Simulation summary

## orthorhombic MgPd4Pt (space group Cmmm)
r²SCAN results
real part of the relative permittivity at 633 nm: -13
optical dielectric constant (imaginary part, 633 nm): 20

## monoclinic Mg7Zn2Ga2 (space group C2/m)
r²SCAN results
plasma energy: 5.84 eV
RMS Fermi velocity: 8.63 ×10⁵ m/s
electrical resistivity times electron MFP: 13.4 ×10⁻¹⁶ Ω m²
smallest principal plasma frequency: 5.34 eV
maximum plasma energy ħω_p: 6.31 eV
best-axis ρλ: 11.7 ×10⁻¹⁶ Ω m²

## film of zircon-type HfSiO4(100) on rhombohedral CuInO2(01-12)
r2SCAN+rVV10 with HSE06 band edges results
valence-band edge of HfSiO4 above that of CuInO2: -2.23 eV
conduction-band edge of HfSiO4 above that of CuInO2: 3.38 eV

## CsAg2ClF2 (space group P21/m)
r2SCAN+rVV10 results
Cl-site Vzz: 7.30 ×10²¹ V/m²
asymmetry parameter η of the Cl EFG tensor: 0.28
magnitude of e²qQ/h at the Cl site: 14.4 MHz
highest pure quadrupole resonance frequency of chlorine: 7.30 MHz

## orthorhombic ZnFeAlO4 (space group Imma), at T = 300 K
r2SCAN+U results
lattice thermal conductivity: 22 W/mK
κ_lat without phonon-isotope scattering: 22 W/mK
κph with boundary scattering for 100 nm grains: 10 W/mK
thermal diffusivity due to phonons: 7.3 mm²/s
constant-volume volumetric heat capacity ρc_v: 2.99 MJ/(m³ K)
anharmonic linewidth/frequency (heat-capacity-weighted, %): 1.3

## Cr8MgGa (space group P-1)
MACE-MPA-0 (machine-learned potential) results
polycrystalline transverse sound velocity: 3.575 km/s
θD from the mean sound velocity: 507.1 K

## tetragonal Ta3Pd2 (space group I4/mmm), (100)-plane biaxial strain: -1.5%
WC results
density of states N(E) averaged over approximately EF ± 0.2 eV: 0.703 states/eV per atom

## tetragonal BaIn4 (space group I4/mmm)
r²SCAN results
electron-phonon coupling strength: 0.31
relative contribution of the three lowest phonon branches to λ: 43 %
superconducting critical temperature Tc: 0.00 K
Tc^aniso: 0.00 K
γ (with electron-phonon mass enhancement): 3.2 mJ/(K² mol of formula units)
sum of the spin-up and spin-down DOS at the Fermi energy: 0.20 per eV per atom

## monoclinic ordered BeSnP1.5As0.5 (space group C2)
SevenNet-0+D3(BJ) (machine-learned potential) results
remark: without LO-TO splitting
highest-frequency Γ mode without LO–TO splitting: 569 1/cm

## trigonal InAl2N3 (space group P3m1), under uniaxial strain of +3% in the [0001] direction
TASK results
calculated smallest direct gap: 1.772 eV

## SrSnS2 (space group P21/c), (100) surface, ending in S over Sn and S
r2SCAN+rVV10 results
Δz of surface S (positive away from the slab center): -0.08 Å

## rhombohedral Pt3RhSe8 (space group R-3m)
r2SCAN+rVV10 results
width of the energy range where the principal components of Re ε differ in sign: 0.00 eV
mean interband ε″ (800–2500 nm): 12

## OsSi2 (space group C2/m)
r²SCAN results
real part of the relative permittivity at 633 nm: 20
optical dielectric constant (imaginary part, 633 nm): 2.3

## cubic Ba4MnPa3O12 (space group Im-3m)
r²SCAN results
imaginary part of the interband dielectric function at 0.5 eV: 0.00
imaginary part of the interband dielectric function at 0.75 eV: 0.02
imaginary part of the interband dielectric function at 1 eV: 0.29
imaginary part of the interband dielectric function at 1.25 eV: 0.03
imaginary part of the interband dielectric function at 1.5 eV: 0.06
imaginary part of the interband dielectric function at 2 eV: 0.10

## trigonal Zr4NbHgCdTlB8 (space group P3m1)
r²SCAN results
mass per unit volume: 8.17 g/cm3
E_compound − E_competing phases: 66 meV/atom
cohesive energy Ec: 5.91 eV/atom
DOS at the Fermi level: 0.18 per eV per atom

## monoclinic lead metavanadate (space group C2/m), CB electrons
HSE06 with spin–orbit coupling results
remark: The electrons are so heavy that they may hop rather than move in bands, which the calculation assumes
maximum S²σ/τ at 300 K: 12 ×10¹⁰ W/(m K² s)
maximum S²σ/τ at 600 K: 16 ×10¹⁰ W/(m K² s)
maximum S²σ/τ at 900 K: 16 ×10¹⁰ W/(m K² s)

## orthorhombic K3EuGe3O8(OH)2 (space group Pnma)
r²SCAN results
magnetic moment per atom: 0.32 μB/atom

## monoclinic Sr3IrO6 (space group P21/c)
HSE results
calculated E_gap: 1.96 eV

## orthorhombic Al6PAs4Sb (space group Pmm2)
PET-OMAD-S (machine-learned potential) results
θD from the mean sound velocity: 358.9 K

## cubic HfNiSb (space group F-43m)
r²SCAN results
partial DOS of Hf 5d states at EF per eV and Hf atom: 0.80
partial DOS of Ni 3d states at EF per eV and Ni atom: 0.38
partial DOS of Sb 5s states at EF per eV and Sb atom: 0.015
partial DOS of Sb 5p states at EF per eV and Sb atom: 0.16

## monoclinic MgAlO(PO4) (space group P21/c), at T = 300 K
r²SCAN results
percentage ratio of third-order to harmonic forces under classical thermal sampling: 13
100 × τ_4ph⁻¹/τ_total⁻¹ for heat-carrying modes: 9
tunnelling contribution as a percentage of thermal conductivity: 5

## BaCuAs2O7 (space group P21/c)
r2SCAN shifted to the HSE06 gap results
RI at 589 nm (almost normal to the bc plane): 1.72
nb(589 nm): 1.77
RI at 589 nm (4° from the c axis): 1.77

## triclinic K2MgPu3O12 (space group P-1)
r2SCAN shifted to the HSE06 gap results
calculated excess of the optical onset over the energy gap: 0.00 eV
direct absorption coefficient at 589 nm: 0.00 per μm
theoretical maximum power conversion efficiency of a 0.5 μm thick solar cell from direct absorption: 12.2 %

## cubic Ni7As (space group Fm-3m)
PBEsol+DMFT at 600 K with a fixed double counting results
magnetic-ion PDOS normalized to the total DOS at the poorer DMFT gap edge (0 when the gap is absent or determined by a wide band): 0.00 %